Computed values

NbMgB4 (P6/mmm), (0001) surface by DFT-r2SCAN => E_surf 1.70 J/m^2
Ti2SiMoC4 (P3m1) by PET-OMat-S (machine-learned potential) => elastic stiffness constant C44 42.27 GPa, Poisson's ratio (Voigt–Reuss–Hill average) 0.353, isotropic aggregate V_P 7.588 km/s, transverse wave speed c_T in a polycrystalline solid 3.613 km/s, elastic-constant Debye temperature T_D 521.6 K
MnSrPF (P4/nmm) by DFT-r2SCAN => number of 3d electrons per manganese atom in filled states 5.6, barycentre of the filled part of the Mn 3d band referenced to the valence band edge E_v -2.89 eV, number of 3p electrons per phosphorus atom in filled states 4.5, barycentre of the filled part of the P 3p band referenced to the valence band edge E_v -2.77 eV, number of 2p electrons per fluorine atom in filled states 5.8, barycentre of the filled part of the F 2p band referenced to the valence band edge E_v -6.13 eV
Al2PdZr (Cmcm) by DFT-r2SCAN => electron-phonon mass enhancement parameter λ 0.326, conduction-electron mean free path at 300 K 8.491 nm